{"compound": "ScMgAl4", "space_group": "F-43m", "method": "r²SCAN", "states at the Fermi level [per eV per atom]": 0.56}
{"compound": "Mg₆ZnBi", "space_group": "Amm2, orthorhombic", "method": "r²SCAN", "states at the Fermi level [per eV per atom]": 0.35}
{"compound": "Sc₆Sb₃AsSe₂", "space_group": "C2/m, monoclinic", "method": "r²SCAN", "states at the Fermi level [per eV per atom]": 0.36}
{"compound": "YMn4Ga8", "space_group": "I4/mmm", "method": "r²SCAN", "states at the Fermi level [per eV per atom]": 0.44}
{"compound": "Ti₇Nb₃", "space_group": "Immm, orthorhombic", "method": "r²SCAN", "states at the Fermi level [per eV per atom]": 1.21}
{"compound": "AlCrTe₄", "space_group": "P2/m, monoclinic", "method": "r2SCAN+rVV10", "states at the Fermi level [per eV per atom]": 0.64}
{"compound": "V₄GaAl₄", "space_group": "I4/mmm, tetragonal", "method": "r²SCAN", "states at the Fermi level [per eV per atom]": 0.35}
{"compound": "Rh2In5", "space_group": "C2/m", "method": "r²SCAN", "states at the Fermi level [per eV per atom]": 0.28}
{"compound": "La₆PtAg₅", "space_group": "Cmmm, orthorhombic", "method": "r²SCAN", "states at the Fermi level [per eV per atom]": 0.78}
{"compound": "Ca3Pt4Zn4", "space_group": "Immm", "method": "r²SCAN", "states at the Fermi level [per eV per atom]": 0.37}
{"compound": "NaSrFe2Cl8", "space_group": "C2/m", "method": "r2SCAN+U+rVV10", "states at the Fermi level [per eV per atom]": 0.84}
{"compound": "Ti₂Fe₁₂P₇", "space_group": "P-6, hexagonal", "method": "r²SCAN", "states at the Fermi level [per eV per atom]": 0.31}